First-principles data

Q: What does r²SCAN give for tetragonal ScTiCu4ZnAl in P4/mmm?
A: The ρλ product along the least favorable axis is 15.8 ×10⁻¹⁶ Ω m².